DFT results

Crystal; Symmetry; System; Functional; Average binding energy per H atom in the voids [eV]; Volumetric swelling on hydrogen uptake [%]; Calculated band gap after filling with hydrogen [eV]
Ba6Ga2O; P2_1/c, No. 14; element: H; hybrid DFT (HSE06); 1.04; -5.4; 0.00